First-principles data

γ-GeSe / optB86b-vdW / volume of the unit cell (Z = 4) 192.1 Å³ / volume per atom 24.01 Å³
Ba$_{2}$IrN$_{2}$Pt [P4/mmm, tetragonal] / DFT-r2SCAN / unit cell volume 129.8 Å³ / number of atoms in the cell 6
B$_{12}$BiPbSc$_{7}$ [P3m1, trigonal] / r2SCAN+rVV10 / unit cell volume (21 atoms) 256.8 Å³
WPtTe4 [P21/m] / PBE+D3(BJ) / volume of the unit cell (12 atoms) 299.9 Å³
Pb$_{3}$Ru$_{2}$Sn [Fmm2, orthorhombic] / r2SCAN+rVV10 / unit cell volume 502.2 Å³ / number of atoms in the cell 24 / volume per atom 20.92 Å³
Mo$_{2}$S$_{8}$VW [P-6m2, hexagonal] / PBE+D3(BJ) / unit cell volume (12 atoms) 205.2 Å³
Al$_{3}$Pt [Pm-3n, cubic] / PET-OMAD-S (machine-learned potential) / unit cell volume (8 atoms) 120.6 Å³
In2CO [P-6m2] / PET-OMAD-S (machine-learned potential) / volume of the conventional unit cell (Z = 1) 61.49 Å³
BiCsF$_{6}$ [R-3, rhombohedral] / r2SCAN+rVV10 / conventional cell volume (hexagonal axes) 425.0 Å³ / number of formula units Z 3
CdO$_{6}$Te$_{2}$Tl$_{2}$ [C2/m, monoclinic] / r2SCAN+rVV10 / cell volume 394.9 Å³ / number of formula units Z 2
AgBa$_{2}$O$_{6}$Te [I4/m, tetragonal] / DFT-PBE / conventional cell volume (20 atoms) 306.6 Å³ / volume per atom 15.33 Å³
Al$_{3}$LaNi [I4mm, tetragonal] / optB88-vdW / unit cell volume 194.0 Å³ / number of atoms in the cell 10 / volume per atom 19.40 Å³
CoF$_{3}$Na [Pnma, orthorhombic] / PET-OMat-S (machine-learned potential) (remark: not the ground state) / cell volume V 244.0 Å³ / number of atoms in the cell 20
Cr$_{2}$Hg$_{2}$V$_{5}$ [I4/mmm, tetragonal] / DFT-r2SCAN / unit cell volume 274.9 Å³ / number of formula units Z 2
O$_{16}$Ti$_{5}$W$_{2}$ [C2/m, monoclinic] / r2SCAN+rVV10 / unit cell volume 1110 Å³ / number of atoms in the cell 92
AuCa$_{2}$Sb [Fm-3m, cubic] / rSCAN / conventional cell volume 421.5 Å³ / number of formula units Z 4
Ba$_{4}$MnO$_{8}$Ta [Cmmm, orthorhombic] / r2SCAN+U / unit cell volume (28 atoms) 444.4 Å³
Hf$_{2}$NbSi$_{4}$Ti [Pmmm, orthorhombic] / MACE-MPA-0 (machine-learned potential) / volume of the conventional unit cell 131.6 Å³ / number of atoms in the cell 8
AgS$_{7}$Sc$_{5}$Se [R3m, rhombohedral] / DFT-HSE06 / volume of the unit cell (hexagonal axes) 945.7 Å³ / number of formula units Z 3
Cd$_{3}$MgTe$_{4}$ [Pmm2, orthorhombic] / HISS / unit cell volume 275.6 Å³ / number of formula units Z 1 / volume per atom 34.45 Å³
r-BS / rev-vdW-DF2 / unit cell volume (hexagonal axes, Z = 6) 164.2 Å³ / volume per atom 13.68 Å³
RaS$_{3}$Zr [Pnma, orthorhombic] / r2SCAN+rVV10 / unit cell volume 511.4 Å³ / number of formula units Z 4 / volume per atom 25.57 Å³
Be$_{3}$F$_{10}$K$_{2}$Li$_{2}$ [Fdd2, orthorhombic] / r2SCAN+rVV10 / unit cell volume 1749 Å³ / number of formula units Z 8 / volume per atom 12.86 Å³
CrFeScSi$_{2}$ [P4$_{2}$/mmc, tetragonal] / DFT-r2SCAN / conventional cell volume 147.5 Å³ / number of atoms in the cell 10 / volume per atom 14.75 Å³
V2Mo3 [Fmmm] / BEEF-vdW / unit-cell volume (Z = 4) 296.6 Å³
Cs2Na2HfTe4 [C222] / MS0 / unit cell volume (18 atoms) 806.2 Å³
CHf$_{2}$N$_{4}$Nb$_{3}$ [Cm, monoclinic] / DFT-PBEsol / volume of the unit cell (20 atoms) 219.9 Å³ / volume per atom 11.00 Å³
As$_{5}$Ga$_{4}$In [I-4m2, tetragonal] / DFT-HSE06 / unit-cell volume 479.9 Å³ / number of formula units Z 2
CCrNa$_{3}$O$_{7}$Si [P2$_{1}$/m, monoclinic] / HISS / unit cell volume 296.0 Å³ / number of atoms in the cell 26 / volume per atom 11.39 Å³
AuNb [P4/mmm, tetragonal] / DFT-PBEsol / unit cell volume 33.79 Å³ / number of atoms in the cell 2
BaMo$_{2}$N$_{4}$ [P6$_{3}$22, hexagonal] / DFT-r2SCAN / unit cell volume 250.3 Å³ / number of atoms in the cell 14
K$_{2}$NbO$_{6}$Ta [P4mm, tetragonal] / DFT-PBE / cell volume 132.3 Å³ / number of formula units Z 1